Calculated properties

According to r²SCAN, TaGe2 (Fddd) has a cell volume (24 atoms) of 388.5 Å³.